[LDA] SrTa2O6 (P-31m): volume of the unit cell = 123.0 Å³, number of formula units Z = 1
[PET-OMAD-S (machine-learned potential)] PbSbO2Br (I4mm): unit cell volume = 191.4 Å³, number of atoms in the cell = 10